We ran r2SCAN on Cu3AsS4 in I-42m and found that its a-axis thermal pressure coefficient at room temperature is 3.0 MPa/K, its thermal pressure coefficient along the b axis at room temperature is 3.0 MPa/K and its c-axis thermal pressure coefficient at room temperature is 2.9 MPa/K.
We ran r2SCAN on Pd4S (tetrapalladium sulfide) in P-421c and found that its a-axis thermal pressure coefficient at room temperature is 7.0 MPa/K, its thermal pressure coefficient along the b axis at room temperature is 7.0 MPa/K and its c-axis thermal pressure coefficient at room temperature is 7.4 MPa/K.